Calculated properties

Pd23CuSb12Te12 (R3) by DFT (r2SCAN) → volume of the unit cell (hexagonal axes) 3056 Å³, number of formula units Z 3
HfLaNO2 (#24) by SevenNet-0 (machine-learned potential) → volume of the unit cell 280.8 Å³, number of formula units Z 4
InGaS2 (R3m) by PBE+D4 → volume of the unit cell (hexagonal axes) 282.1 Å³, number of formula units Z 3
SbAlPAs (#115) by hybrid DFT (HSE06) → volume of the unit cell (Z = 2) 209.7 Å³
GaAl3P3As (#38) by GFN1-xTB (tight binding) → volume of the unit cell 347.1 Å³, number of formula units Z 2
PbLi2Rb2O4 (#12) by DFT (PBEsol) → volume of the unit cell (Z = 2) 257.4 Å³
Mn2NaTe3 (#164) by DFT (r2SCAN) → volume of the unit cell 158.6 Å³, number of formula units Z 1, volume per atom 26.43 Å³
RuCo2Ti3Si3 (#38) by DFT (PBEsol) → volume of the unit cell (Z = 2) 234.9 Å³
Sr2Ta2O5N (P4/mmm) by DFT (r2SCAN) → volume of the unit cell (Z = 1) 131.0 Å³, volume per atom 13.10 Å³
Ag3PSe4 (#31) by DFT (PBEsol) → volume of the unit cell 372.8 Å³, number of formula units Z 2, volume per atom 23.30 Å³
Al2CuSi (#194) by rMS-RPBEl → volume of the unit cell 123.5 Å³, number of atoms in the cell 8, volume per atom 15.43 Å³
MgCu2SiSSe3 (#8) by DFT (r2SCAN) → volume of the unit cell 336.1 Å³, number of formula units Z 2, volume per atom 21.01 Å³